Task: estimate the r2SCAN+U result for NaNpO8W2 (space group I-4).
Answer: NN W–O separation 1.79 angstrom, NN Np–O separation 2.46 angstrom and NN Na–O separation 2.50 angstrom

Q: What does r2SCAN+rVV10 give for LiLaTe2 (space group Pmmn)?
A: The energy above hull (E_hull) is 24 meV/atom, the atomisation energy per atom is 4.31 eV/atom, the density ρ is 5.38 g/cm³ and the DFT+SOC formation energy is -1.590 eV/atom.

Task: estimate the DFT-r2SCAN result for O12Y4Zr3 (space group P-1).
Answer: average on-site IFC (Y) 242 N/m, average on-site IFC (Zr) 347 N/m and average on-site IFC (O) 188 N/m

Q: What does GW (G0W0@r2SCAN) give for defect chalcopyrite Ga2HgSe4?
A: The calculated VBM–CBM gap is 2.13 eV.
When Ga2HgSe4 (I-4) is measured, the band gap is 1.95 eV (single crystal, photoelectric measurements).

Q: What does r2SCAN+rVV10 give for BiNaOSr2 (space group P4/mmm)?
A: The energy above hull (E_hull) is 21 meV/atom, the atomisation energy per atom is 3.83 eV/atom, the density ρ is 5.64 g/cm³ and the DFT+SOC formation energy is -1.732 eV/atom.

Task: estimate the r2SCAN+rVV10 result for a film of orthorhombic HfTe5(010) on orthorhombic Sr2PdO3(001) (remark: this method failed a lab check: work of separation).
Answer: work per unit area to separate the interface into two free surfaces 0.33 J m-2

Task: estimate the DFT-PBEsol result for AsCo3Fe3 (space group R-3m).
Answer: bulk modulus B 120 GPa

Task: estimate the DFT-r2SCAN result for Ni4Pd5 (space group I4/mmm).
Answer: perceptual lightness L* 86, a* (CIELAB colour) 1, b* value 4 and CIELAB chroma 4

Q: What does DFT-r2SCAN give for Cu2NiZn6 (space group P-3m1)?
A: The 11 component of the elastic stiffness tensor in Voigt notation is 231 GPa, the 12 component of the elastic stiffness tensor in Voigt notation is 92.5 GPa, the 13 component of the elastic stiffness tensor in Voigt notation is 61.3 GPa, the 33 component of the elastic stiffness tensor in Voigt notation is 233 GPa, the 44 component of the elastic stiffness tensor in Voigt notation is 38.5 GPa and the 14 component of the elastic stiffness tensor in Voigt notation is 40.6 GPa.

Task: estimate the DFT-r2SCAN result for LiGd3SiS7 (space group P63).
Answer: calculated Eg (direct) 2.42 eV

Task: estimate the r2SCAN + SOC result for Cl6Hg2KLi (space group R-3).
Answer: hole-band spin splitting 0.00 meV, valence-band spin-splitting coefficient α 0.00 eV Å, spin splitting ΔCB 0.00 meV and conduction band spin splitting parameter αc 0.00 eV Å

Q: What does DFT-r2SCAN give for Cu3La2Rh (space group Pmm2)?
A: The DOS at the Fermi level is 0.64 per eV per atom.

Q: What does DFT-r2SCAN give for Ba8Mn8O21 (space group Pm)?
A: The net spin moment is 0.00 μB/atom.

Q: What does DFT-r2SCAN give for a (1 1 0) slab of NiPt5 (space group Cmmm)?
A: The work function φ is 5.12 eV.

Q: What does DFT-r2SCAN give for Rh3Zn4 (space group R-3)?
A: The DOS at the Fermi level is 0.37 per eV per atom.

Task: estimate the HSE06 + SOC result for electrons as charge carriers in Sc2Se3 (space group Fddd).
Answer: highest power factor normalised by the relaxation time at 300 K 12 ×10¹⁰ W/(m K² s), highest power factor normalised by the relaxation time at 600 K 29 ×10¹⁰ W/(m K² s) and highest power factor normalised by the relaxation time at 900 K 47 ×10¹⁰ W/(m K² s)

Task: estimate the DFT-HSE06 result for C13H14N2O3 (space group P-1).
Answer: calculated VBM–CBM gap 3.11 eV

Task: estimate the PET-MAD-S 1.6 (machine-learned potential) result for hcp Hf (space group P63/mmc) (+0.5% biaxial strain in the (10-10) plane).
Answer: lowest optical-branch frequency at the BZ center (negative for an imaginary mode) 79.40 cm⁻¹

Q: What does DFT-HSE06 give for Ag3VF8 (space group C222)?
A: The calculated VBM–CBM gap is 0.15 eV.

Task: estimate the DFT-r2SCAN result for Ca2La3O14Sb3 (space group R-3m).
Answer: electric field gradient Vzz at La -17.0 ×10²¹ V/m², asymmetry parameter of the electric field gradient at La 0.74, magnitude of e²qQ/h at the La site 84.7 MHz, highest ν_NQR(La) 17.1 MHz, electric field gradient Vzz at Sb -14.9 ×10²¹ V/m² and asymmetry parameter of the electric field gradient at Sb 0.08

Task: estimate the rVV10 result for NbSe8Ta3 (space group R-3m).
Answer: bulk modulus B 40 GPa

Task: estimate the DFT (LDA) result for YTeBr (space group P4/nmm) (on the lattice of YTeCl).
Answer: calculated VBM–CBM gap 0.42 eV

Task: estimate the r2SCAN + SOC result for hole transport in CaNb2O6 (space group C2/m).
Answer: highest power factor normalised by the relaxation time at 300 K 12 ×10¹⁰ W/(m K² s), highest power factor normalised by the relaxation time at 600 K 30 ×10¹⁰ W/(m K² s) and highest power factor normalised by the relaxation time at 900 K 35 ×10¹⁰ W/(m K² s)

Task: estimate the rVV10 result for Ge3O6Sn (space group R3).
Answer: atomic volume 14.7 Å³/atom